Calculated properties

Within PBE+U, Na2Fe3O5 [P-3m1, #164] (remark: the magnetic order is undecided) is found to have a net magnetic moment of 0.44 μB per atom.